We ran PET-MAD-S 1.6 (machine-learned potential) on ordered Rb0.8Cs0.2H (R-3m) and found that its cell volume (hexagonal axes, 30 atoms) is 830.0 Å³ and its volume per atom is 27.67 Å³.
When bcc molybdenum is calculated with PBEsol, the conventional cell volume is 30.64 Å³, the number of atoms in the cell is 2 and the volume per atom is 15.32 Å³.
When C8H6BrNS (P212121) is calculated with r2SCAN+rVV10, the volume of the conventional unit cell (Z = 4) is 820.1 Å³.
We ran r2SCAN+U on Ni1 O6 Ti1 W1 (P42nm) and found that its unit cell volume is 192.2 Å³, its number of atoms in the cell is 18 and its volume per atom is 10.68 Å³.
When In2 O36 Sn17 Sr17 (Pm) is calculated with HSE06+D3, the conventional cell volume (72 atoms) is 1416 Å³.
When SrMg4P (Cmcm) is calculated with r²SCAN, the unit-cell volume (24 atoms) is 559.2 Å³.
We ran r2SCAN+rVV10 on As1 At1 Au1 (P-1) and found that its unit cell volume is 187.3 Å³, its number of atoms in the cell is 6 and its volume per atom is 31.22 Å³.
We ran r2SCAN+rVV10 on Ag1 Cs2 Cu1 O2 (C2/m) and found that its unit-cell volume is 324.0 Å³ and its number of formula units Z is 2.
We ran r²SCAN on GaPO4 (gallium phosphate) (C2221) and found that its unit cell volume is 335.0 Å³ and its number of formula units Z is 4.
When Cu1 Nb8 Ni3 Pt12 (R-3m) is calculated with BEEF-vdW, the unit-cell volume (hexagonal axes) is 1153 Å³ and the number of atoms in the cell is 72.
When N4 Y3 Zr1 (R-3m) is calculated with r2SCAN+rVV10, the unit-cell volume (hexagonal axes, 24 atoms) is 330.5 Å³.
We ran PBE on NiAl5 (C2/m) and found that its unit-cell volume is 179.7 Å³ and its number of formula units Z is 2.
When SiO2 (silica) (P1) is calculated with Vashishta (force field), the volume of the conventional unit cell (Z = 4) is 202.8 Å³ and the volume per atom is 16.90 Å³.
We ran PET-OMat-S+D3(BJ) (machine-learned potential) on Al1 Ga5 Sb6 (Cm) and found that its conventional cell volume is 692.4 Å³ and its number of formula units Z is 2.
When Co1 Ir1 Rh1 V1 (Pmmm) is calculated with PET-OMat-S (machine-learned potential), the unit cell volume is 51.82 Å³ and the number of atoms in the cell is 4.
When Cu1 P2 Te6 Y1 (P-31c) is calculated with r2SCAN+D3(BJ), the unit cell volume is 606.1 Å³ and the number of formula units Z is 2.
We ran r²SCAN on O8 Sn3 Zn2 (C2/m) and found that its volume of the unit cell is 321.1 Å³ and its number of formula units Z is 2.
We ran LDA on K2CuP (Cmcm) and found that its unit cell volume (16 atoms) is 380.4 Å³.
We ran PBE on CaZnO2 (P-4m2) and found that its unit cell volume is 59.45 Å³ and its number of formula units Z is 1.
We ran r2SCAN+D4 on Al1 Ge1 Se1 (P-3m1) and found that its unit cell volume (6 atoms) is 145.6 Å³.
When C15 TaV2 (Fd-3m) is calculated with LDA, the volume of the conventional unit cell (Z = 8) is 341.5 Å³.
When Ag3 Al1 Ba3 Cd2 Ge6 (F222) is calculated with PBEsol, the unit-cell volume is 1363 Å³ and the number of formula units Z is 4.
We ran MACE-MPA-0+D3(BJ) (machine-learned potential) on Mo2Se3Te (Imm2) and found that its volume of the conventional unit cell is 514.7 Å³, its number of formula units Z is 4 and its volume per atom is 21.45 Å³.
We ran PET-OMat-S (machine-learned potential) on Al2 Ga4 N8 Sc1 Y1 (I-4m2) and found that its volume of the conventional unit cell (32 atoms) is 403.9 Å³.
We ran r2SCAN+rVV10 on I4 K5 (C2/m) and found that its unit cell volume (Z = 4) is 1717 Å³.
When B2 C1 Li2 Y1 (I4/mmm) is calculated with PET-OMat-S (machine-learned potential), the cell volume (Z = 2) is 154.2 Å³ and the volume per atom is 12.85 Å³.
We ran r²SCAN on C2 Ga1 Sn1 V4 (P-6m2) and found that its cell volume (8 atoms) is 100.5 Å³.
When Heusler VRu2Ga is calculated with HSE06, the unit cell volume (Z = 4) is 210.8 Å³ and the volume per atom is 13.17 Å³.
We ran PBEsol on B1 Sb2 Ti6 (P-62m) and found that its cell volume (9 atoms) is 145.9 Å³ and its volume per atom is 16.22 Å³.
When Al4 As5 Ga2 P1 (P3m1) is calculated with PBEsol, the unit cell volume is 269.0 Å³, the number of atoms in the cell is 12 and the volume per atom is 22.42 Å³.
We ran HSE06+D3 on Pd1 Sc1 (Pm-3m) and found that its conventional cell volume (Z = 1) is 34.00 Å³.
When Ca1 S3 Sr2 (P-3m1) is calculated with OFR2, the volume of the unit cell (6 atoms) is 151.7 Å³.